{"formula": "melt-quenched amorphous Ge0.09Se0.83S0.08", "xc": "r²SCAN+rVV10", "remark": "a learned potential made the glass", "mass density ρm [g/cm³]": 4.005, "modulus of elasticity in tension [GPa]": 11.246, "average coordination number": 2.180, "bond length averaged over all bonds [Å]": 2.345, "formation energy relative to the pure elements [eV/atom]": 0.009}
{"formula": "calcium silver nitride (Ca2AgN)", "sg": "P21/m, #11", "xc": "r2SCAN", "mass per unit volume [g/cm³]": 4.16, "cohesive energy (E_coh) [eV/atom]": 3.67, "Fermi-level density of states [per eV per atom]": 0.123}
{"formula": "a-Co0.48Fe0.31Zr0.06B0.15", "xc": "r2SCAN", "remark": "a learned potential made the glass", "mass density ρm [g/cm³]": 7.899, "formation energy relative to the pure elements [eV/atom]": -0.018}
{"formula": "In2Se2S", "sg": "R3m", "xc": "r2SCAN", "mass per unit volume [g/cm³]": 5.11, "signed distance to the hull of all other phases (positive above) [meV per atom]": 4, "cohesive energy (E_coh) [eV/atom]": 3.27}